## diamond cubic Si, substitutional Se paired with the Si self-interstitial
DFT (r2SCAN) results
remark: Se_Si–Si_i(0) has rearranged away from the named sites
E_bind (positive = bound) for Se_Si^{0} + Si_i^{0} ⇌ (Se_Si–Si_i)^{0}: 2.92 eV

## AlGa2N3 (Imm2, orthorhombic), Al vacancy
hybrid DFT (HSE06) results
(−/0) defect level above the top of the valence band: 1.78 eV
(−/0) defect level below the bottom of the conduction band: 1.99 eV
(2−/−) defect level above the top of the valence band: 2.16 eV
(2−/−) defect level below the bottom of the conduction band: 1.60 eV
(3−/2−) defect level above the top of the valence band: 2.77 eV
(3−/2−) defect level below the bottom of the conduction band: 0.99 eV

## GaRuV (I4mm, tetragonal)
DFT (LDA) results
remark: doubtful: it includes the strain energy of another functional's geometry
ΔHf: -0.35 eV/atom

## Sn3CaBa4O12 (Im-3m, cubic), Sn-119 Mossbauer data
DFT (r2SCAN) results
Sn isomer shift relative to CaSnO3 or SnO2: 0.17 mm/s
quadrupole splitting ΔEQ of Sn: 1.52 mm/s
principal EFG component Vzz at the Sn site: -18.3 ×10²¹ V/m²
quadrupole asymmetry parameter for tin: 0.00